DFT results

PBEsol+DMFT predicts that D022-type AlNi3 has a linear specific heat coefficient γ of 16.184 mJ/(mol K²). In experiments on AlNi3 (Cu3Au type, Pm-3m), the Sommerfeld coefficient is 26 mJ/(mol K²).
PBEsol+DMFT gives NiAl3 [C2/m] a linear specific heat coefficient γ of 4.596 mJ/(mol K²).
PBEsol+DMFT gives the RuTaGe(11-20) surface [No. 187] (4.3 Å slab) a linear specific heat coefficient γ of 7.839 mJ/(mol K²).
PBEsol+DMFT gives TiAl5 [P6322] a linear specific heat coefficient γ of 15.768 mJ/(mol K²).
PBEsol+DMFT gives the InCoSc2(110) surface [No. 123] (8.9 Å slab) a linear specific heat coefficient γ of 10.032 mJ/(mol K²).
PBEsol+DMFT gives Co10WNb [No. 149] (at p = 4.5 GPa) a linear specific heat coefficient γ of 83.98 mJ/(mol K²).
PBEsol+DMFT predicts that Fe3Ta [No. 221] has a linear specific heat coefficient γ of 36.392 mJ/(mol K²).
PBEsol+DMFT predicts that B11 AuTi [No. 129] (+1.6% axial strain along [001] at fixed cross-section) has a linear specific heat coefficient γ of 2.980 mJ/(mol K²).
PBEsol+DMFT gives ordered Mo0.5W1.5Nb [No. 123] a linear specific heat coefficient γ of 2.946 mJ/(mol K²).
PBEsol+DMFT gives Cu3BaO4 [No. 65] a linear specific heat coefficient γ of 24.440 mJ/(mol K²).
PBEsol+DMFT predicts that Ru2O2BrF3 [No. 5] has a linear specific heat coefficient γ of 3.480 mJ/(mol K²).
PBEsol+DMFT gives TiIr [Pmma] a linear specific heat coefficient γ of 4.290 mJ/(mol K²).